First-principles data

## Mg2Ni4As3P in Amm2
PET-OMat-S (machine-learned potential) results
remark: doubtful: the cell and its end members may not have kept one structure
mixing energy relative to MgNi2P2 and MgNi2As2 in the I4/mmm structure: 4.679 meV/atom